Simulation summary

Sr$_{4}$AuIn intermetallic (space group C2/c) by r²SCAN => gold 5d occupation number per atom 9.9, gold 5d band centre (filled states only, Fermi level at zero) -4.69 eV, indium 5s occupation number per atom 1.7, indium 5s band centre (filled states only, Fermi level at zero) -5.15 eV, indium 5p occupation number per atom 3.6, indium 5p band centre (filled states only, Fermi level at zero) -0.94 eV